First-principles data

compound  space group  method  result
rhombohedral As3 La8 Se5  #166  r2SCAN+rVV10  per-atom electron population of the occupied La(5d) states 2.0; per-atom electron population of the occupied La(4f) states 0.2; lanthanum 4f band centre (filled states only, Fermi level at zero) -2.36 eV; per-atom electron population of the occupied As(4s) states 1.4; arsenic 4s band centre (filled states only, Fermi level at zero) -10.65 eV; per-atom electron population of the occupied As(4p) states 3.7
monoclinic Ag1 La3 Ni1  #12  DFT-r2SCAN  per-atom electron population of the occupied La(5d) states 2.3; lanthanum 5d band centre (filled states only, Fermi level at zero) -1.39 eV; per-atom electron population of the occupied La(4f) states 0.1; lanthanum 4f band centre (filled states only, Fermi level at zero) -1.27 eV; per-atom electron population of the occupied Ni(3d) states 8.8; nickel 3d band centre (filled states only, Fermi level at zero) -2.01 eV
tetragonal Bi1 Co2 Y5  #140  DFT-r2SCAN  per-atom electron population of the occupied Y(4d) states 2.1; yttrium 4d band centre (filled states only, Fermi level at zero) -1.61 eV; per-atom electron population of the occupied Co(3d) states 7.8; cobalt 3d band centre (filled states only, Fermi level at zero) -1.76 eV; per-atom electron population of the occupied Bi(6s) states 1.6; bismuth 6s band centre (filled states only, Fermi level at zero) -11.35 eV
tetragonal Ag1 Ir2 Zn9  #123  DFT-r2SCAN  per-atom electron population of the occupied Ir(5d) states 8.6; iridium 5d band centre (filled states only, Fermi level at zero) -2.78 eV; per-atom electron population of the occupied Ag(4d) states 9.9; silver 4d band centre (filled states only, Fermi level at zero) -5.72 eV; per-atom electron population of the occupied Zn(3d) states 10; zinc 3d band centre (filled states only, Fermi level at zero) -7.87 eV